First-principles data

r2SCAN meta-GGA predicts that CsPbSn in I-42m, tetragonal has an average volume per atom of 48 Å³ per atom.
r2SCAN meta-GGA gives VFe2Ru in F-43m, cubic a L* of 81, an a* of -4, a yellowness (b*) of 0.00 and a C* of 4.